Task: estimate the DFT-r2SCAN result for the (1 0 3) face of CoPd3Cu2 in P4/mmm, No. 123 (CoPd3Cu2-terminated, with CoPd3Cu2 beneath).
Answer: work function Φ 4.84 eV

Task: estimate the r2SCAN+rVV10 result for SrIn2As2 in P6_3/mmc, No. 194.
Answer: average phonon wavenumber 129 cm^-1, Debye temperature from the first moment of the phonon density of states 248 K, largest phonon band gap 12 cm^-1, E_ZPE 24.1 meV/atom and specific heat capacity at constant volume c_V (T = 298 K) 0.257 J/g·K

Q: What does DFT-r2SCAN give for BiCdF6 in P-31c, No. 163?
A: The theoretical E_g (direct) is 0.15 eV and the theoretical E_g (with SOC) is 0.06 eV.

Task: estimate the r2SCAN+rVV10 result for MnPdSb6 in C2/m, No. 12.
Answer: number of 5p electrons per antimony atom in filled states 3.3 and barycentre of the filled part of the Sb 5p band referenced to the Fermi energy -3.36 eV

Task: estimate the DFT-r2SCAN result for Ti2IrPtCu2Al2 in P-4m2, No. 115.
Answer: compression modulus 188 GPa

Q: What does DFT-r2SCAN give for MgYRh2Ga2 in P-3m1, No. 164?
A: The electronic density of states near the Fermi level (within about 0.2 eV) is 0.311 states/eV per atom, the Hill-averaged shear modulus G_H is 55.52 GPa, the VRH-averaged elastic modulus E is 142.3 GPa, the elastic constant C11 is 220.9 GPa, the elastic constant C12 is 87.66 GPa and the elastic constant C13 is 63.21 GPa.

Task: estimate the DFT-r2SCAN result for Na3BiO3 in I-43m, No. 217 (remark: without LO-TO splitting).
Answer: highest Γ-point phonon frequency 630 cm^-1

Task: estimate the DFT-r2SCAN result for Mg2NiCu5 in P4/mmm, No. 123.
Answer: stiffness coefficient c11 144 GPa, stiffness coefficient c12 101 GPa, stiffness coefficient c13 107 GPa, stiffness coefficient c33 145 GPa, stiffness coefficient c44 77.7 GPa and stiffness coefficient c66 73.3 GPa

Task: estimate the DFT-HSE06 result for Li2GeO3 in C2/m.
Answer: theoretical band-gap energy 6.42 eV
When Li2GeO3 (phase not stated) is measured, the optical gap is 6.0 eV (approximate value, photoluminescence).

Task: estimate the HSE06+D3(BJ) result for AsH in Ama2, No. 40.
Answer: volume per atom 15.2 Å³ per atom

Task: estimate the r2SCAN+rVV10 result for KNpSn2Cl8 in P-1, No. 2.
Answer: saturation magnetization 0.13 T

Task: estimate the DFT-HSE06 result for Ga3BP4 in R3m (-2% uniaxial strain along [0001]).
Answer: theoretical minimum direct band gap 1.505 eV

Task: estimate the DFT-r2SCAN result for Rh2Ga9 in Pc, No. 7.
Answer: number of 4d electrons per rhodium atom in filled states 8.3, barycentre of the filled part of the Rh 4d band referenced to the Fermi energy -3.32 eV, number of 4s electrons per gallium atom in filled states 1.1, barycentre of the filled part of the Ga 4s band referenced to the Fermi energy -6.36 eV, number of 4p electrons per gallium atom in filled states 1.9 and barycentre of the filled part of the Ga 4p band referenced to the Fermi energy -4.20 eV

Q: What does DFT-HSE06 give for Sr2BiH in P4/nmm, No. 129?
A: The theoretical band-gap energy is 1.30 eV.

Task: estimate the DFT-r2SCAN result for SrMg(CO3)2 in R-3, No. 148 (at T = 300 K).
Answer: cubic force at classical thermal amplitudes (% of harmonic) 13

Q: What does DFT-r2SCAN give for LaPd4Si12 in Im-3?
A: The number of 3p electrons per silicon atom in filled states is 2.6 and the barycentre of the filled part of the Si 3p band referenced to the Fermi energy is -3.33 eV.

Q: What does DFT-r2SCAN give for CuZnGe in F-43m, No. 216 (remark: without LO-TO splitting)?
A: The highest Γ-point phonon frequency is 208 cm^-1.

Task: estimate the DFT-r2SCAN result for Pd15Sn4Bi in P4/mmm, No. 123.
Answer: average partial charge on palladium by Bader partitioning -0.28 e, average partial charge on tin by Bader partitioning 0.86 e and average partial charge on bismuth by Bader partitioning 0.69 e

Task: estimate the r2SCAN+rVV10 with HSE06 band edges result for a cubic Sc2O3(100)/cubic SnTe(100) heterostructure.
Answer: E_v(film) - E_v(substrate) -3.76 eV and E_c(film) - E_c(substrate) 1.67 eV

Q: What does HLE17 give for Ca2HfZrGe2O10 in P-1, No. 2?
A: The conduction-band effective mass is 0.66 m0.

Task: estimate the DFT-r2SCAN result for Co3Mg on top of a-HfSiO4 (remark: a learned potential made the glass).
Answer: electrode work function (WF) after interface cleavage 3.363 eV and unrelaxed work of adhesion 1.551 J/m2

Task: estimate the DFT-r2SCAN result for V2Ru3In in P4/mmm, No. 123.
Answer: orbital-resolved DOS at E_F for V 3d (eV⁻¹ per V atom) 1.28, orbital-resolved DOS at E_F for Ru 4d (eV⁻¹ per Ru atom) 0.55, orbital-resolved DOS at E_F for In 5s (eV⁻¹ per In atom) 0.018 and orbital-resolved DOS at E_F for In 5p (eV⁻¹ per In atom) 0.18

Task: estimate the DFT-r2SCAN result for CaRhAl4 in Pmma, No. 51.
Answer: abs. cross section per particle volume (small sphere in water, 400–700 nm) 11 μm²/μm³ and abs. cross section per particle volume (small sphere in water, 700–1350 nm) 5.2 μm²/μm³

Q: What does DFT-HSE06 give for GSO (gadolinium orthosilicate)?
A: The theoretical E_g (direct) is 6.60 eV.
In experiments on it, the band gap is 5.95 eV (monoclinic, single crystal).